At the HSE06 level, KB4P5 (P2221, orthorhombic) shows a computed min. direct gap of 2.57 eV.
At the HSE06 level, ScCuCaTe3 (Cmcm, orthorhombic) shows a computed min. direct gap of 1.14 eV, a bandgap calculated with spin–orbit coupling (SOC) of 0.60 eV and a computed minimum vertical band gap in the presence of SOC of 0.91 eV.
According to r2SCAN+U, Mn3O4F2 (P1, triclinic) has a computed min. direct gap of 0.72 eV.
At the HSE06 level, CaPH (P21/m, monoclinic) shows a computed min. direct gap of 1.47 eV and a bandgap calculated with spin–orbit coupling (SOC) of 1.26 eV.